NbZr3C4 (R-3m), temperature: 1600 / PET-MAD, by classical dynamics at 300 K / linear CTE at 300 K (MD, universal potential): 8.0 ×10⁻⁶ K⁻¹